Crystal  Space group  Theory  Fröhlich binding energy for holes [meV]  Binding energy Eb of the Frohlich electron polaron [meV]
scheelite-type ZrGeO4  -  r2SCAN  318  186
ordered Mg0.5Hg0.5S  P3m1, #156  r2SCAN  55  23